r2SCAN predicts that DyNiBi in F-43m has a VB1–VB2 splitting of 0.00 eV.

r²SCAN+rVV10 predicts that MgZnTe2 in P-4m2 has a VB1–VB2 splitting of 0.00 eV.

r2SCAN predicts that monoclinic Zn₂TiF₈ in C2/m, monoclinic has a VB1–VB2 splitting of 0.01 eV.

r²SCAN+rVV10 predicts that orthorhombic Ba₂MgSb₂ in Cmc2₁, orthorhombic has a VB1–VB2 splitting of 0.08 eV.

r2SCAN predicts that BaCa2MoN4 in Pmn21 has a VB1–VB2 splitting of 0.01 eV.

r²SCAN+rVV10 gives triclinic C₅H₆N₄ in P-1, triclinic a VB1–VB2 splitting of 0.00 eV.

r2SCAN gives spinel Y2MgS4 in Fd-3m a VB1–VB2 splitting of 0.00 eV.

r²SCAN+rVV10 predicts that Mg2SBr2 in P-3m1 has a VB1–VB2 splitting of 0.00 eV.

r²SCAN+rVV10 predicts that monoclinic K₃GeSe₃ in C2/m, monoclinic has a VB1–VB2 splitting of 0.06 eV.

r²SCAN+rVV10 gives orthorhombic Ba₂PrInSe₅ in Cmc2₁, orthorhombic a VB1–VB2 splitting of 0.00 eV.

r2SCAN gives monoclinic Sr₂InSbO₆ in P2₁/c, monoclinic a VB1–VB2 splitting of 0.00 eV.

r²SCAN+rVV10 predicts that trigonal HgInTeI in P3m1, trigonal has a VB1–VB2 splitting of 0.68 eV.

r2SCAN gives rhombohedral CsPF₆ in R-3m, rhombohedral a VB1–VB2 splitting of 0.00 eV.

r2SCAN predicts that tetragonal K₂(N₃)Cl in P4/mbm, tetragonal has a VB1–VB2 splitting of 0.60 eV.

r2SCAN gives orthorhombic CaSn₂O₅ in Cmcm, orthorhombic a VB1–VB2 splitting of 0.11 eV.

r2SCAN gives K2Li2ZrS4 in C2/m a VB1–VB2 splitting of 0.06 eV.

r²SCAN+rVV10 gives Li6SnI8 in Fm-3m a VB1–VB2 splitting of 1.10 eV.

r2SCAN predicts that rhombohedral Ra₂PrBiO₆ in R-3, rhombohedral has a VB1–VB2 splitting of 0.00 eV.

r²SCAN+rVV10 gives Cs2SiSeS2 in C2/m a VB1–VB2 splitting of 0.00 eV.

r²SCAN+rVV10 predicts that trigonal TlCaAsCl₆ in P312, trigonal has a VB1–VB2 splitting of 1.35 eV.

r2SCAN predicts that cubic SrCaHfSnO₆ in F-43m, cubic has a VB1–VB2 splitting of 0.00 eV.

r2SCAN gives tetragonal HfGeO₄ in I4₁/amd, tetragonal a VB1–VB2 splitting of 0.06 eV.

r²SCAN+rVV10 predicts that monoclinic C₂₁H₁₆N₂O in Cc, monoclinic has a VB1–VB2 splitting of 0.00 eV.

r²SCAN+rVV10 gives monoclinic C₁₀H₈CdN₆Se₂ in P2₁/c, monoclinic a VB1–VB2 splitting of 0.04 eV.

r²SCAN+rVV10 gives monoclinic HfI₂Cl₂ in P2/c, monoclinic a VB1–VB2 splitting of 0.00 eV.

r²SCAN+rVV10 gives cubic Fr₂NaYCl₆ in Fm-3m, cubic a VB1–VB2 splitting of 0.00 eV.

r²SCAN+rVV10 gives rhombohedral CuAsTeSe in R3m, rhombohedral a VB1–VB2 splitting of 0.00 eV.

r2SCAN gives tetragonal LiCePO in P4/nmm, tetragonal a VB1–VB2 splitting of 0.00 eV.

r2SCAN predicts that CsGa(SeO4)2 in P-3 has a VB1–VB2 splitting of 0.00 eV.

r2SCAN predicts that orthorhombic CaYGa₃O₇ in Cmm2, orthorhombic has a VB1–VB2 splitting of 0.00 eV.

r2SCAN predicts that trigonal Cs₃Sm(PO₄)₂ in P-3m1, trigonal has a VB1–VB2 splitting of 0.00 eV.

r²SCAN+rVV10 predicts that Cs4RbI5 in Immm has a VB1–VB2 splitting of 0.00 eV.